First-principles data

With MS-PBEl, we obtain for Hf3ZrV2N6 (P-6m2) a cell volume V of 128.1 Å³ and a number of formula units Z of 1.
Calculations on Lu2MoCo2 (Immm) with r2SCAN yield a cell volume V of 177.2 Å³ and a number of atoms in the cell of 10.